Within r2SCAN meta-GGA, YSiO₂N (space group Cmcm) is found to have a shear modulus of 74.3 GPa, a Young's modulus of 189 GPa, a Poisson ratio of 0.27, a density of 4.18 g/cm³, a hydrostatic bulk modulus of 130 GPa and a universal anisotropy index of 0.70.
Within r2SCAN+rVV10, BaGaAlSe₄ (space group P4/nbm) (for T = 300 K) is found to have a cubic forces at classical thermal displacements percent of harmonic of 18, a four phonon percent of heat carrying phonons scattering of 7 and a tunnelling percent of conductivity of 4.